{"formula": "tetragonal Ag5 Sb1 Zn1", "sg": "P4/mmm", "case": "Ni at the Zn position (NiZn), 1-in-4 replacement", "xc": "DFT (r2SCAN)", "density of states within about 0.4 eV of the Fermi level [states/eV per atom]": 0.399}